Simulation summary

ZnNiCoGe (F-43m, No. 216), (1 1 0) slab, 4.0-Å-thick slab by PBEsol+DMFT -> Sommerfeld coefficient 14.580 mJ/(mol K²)
WMo2Cr (F-43m) by PBEsol+DMFT -> Sommerfeld coefficient 5.820 mJ/(mol K²)
Ag3Ti (P6_3/mmc, No. 194), (0001) biaxial strain, ε = +2% by PBEsol+DMFT -> Sommerfeld coefficient 20.540 mJ/(mol K²)
Zn2RuY (I4/mmm, No. 139) by PBEsol+DMFT -> Sommerfeld coefficient 3.664 mJ/(mol K²)